Crystal	Space group	Case	Functional	Result
Hf5Te4	I4/m	(210) surface	DFT (r2SCAN)	work function φ 3.4 eV
Ni5Pt4Cu	C2/m	-	DFT (r2SCAN)	⟨V_Bader⟩(Ni) 10.2 Å3; ⟨V_Bader⟩(Pt) 16.6 Å3; ⟨V_Bader⟩(Cu) 10.2 Å3
cubic Mn3MoO6	No. 206	-	r²SCAN+U	D_calc 5.29 g cm⁻³; formation energy ΔEcp relative to the most competing phases 38 meV atom⁻¹; DOS(EF) 0.12 per eV per atom
monoclinic Y8Pd2Au	No. 12	-	DFT (r2SCAN)	total spin magnetic moment with spin-orbit coupling 0.66 μB per formula unit
TiNb2Rh3	Cmmm	-	DFT (r2SCAN)	free-carrier plasma frequency 4.53 eV; √⟨v_F²⟩ 4.02 ×10⁵ m/s; electrical resistivity times electron MFP 11.8 ×10⁻¹⁶ Ω m²; ħω_p,min 3.08 eV; plasma frequency along the direction where it is highest 5.10 eV; ρ × λ (best axis) 9.33 ×10⁻¹⁶ Ω m²
tetragonal Fr3PdH5	No. 127	-	hybrid DFT (HSE06)	calculated band-gap energy 2.8 eV
Hf3C2N	Immm	-	DFT (r2SCAN)	C44 198 GPa; C55 216 GPa; C66 200 GPa
hexagonal CaRh3GaSi	No. 187	-	DFT (r2SCAN)	ε2^inter(3 eV) 7.5; ε2^inter(5 eV) 5.3